Calculated properties

Compound & Symmetry & System & Theory & Result \\
\hline
LaSbS4 & I41/a & - & an independent-particle absorption spectrum (r²SCAN, shifted to HSE06's gap) & computed height of the onset of absorption above the band gap 0.37 eV \\
TiSn$_9$O$_{20}$ & C2/m & oxygen interstitial ($\mathrm{O_{i}}$) & HSE & transition level above valence band (+2/+1) 0.10 eV; transition level below conduction band (+2/+1) 3.16 eV; transition level above valence band (+1/0) 0.67 eV; transition level below conduction band (+1/0) 2.60 eV \\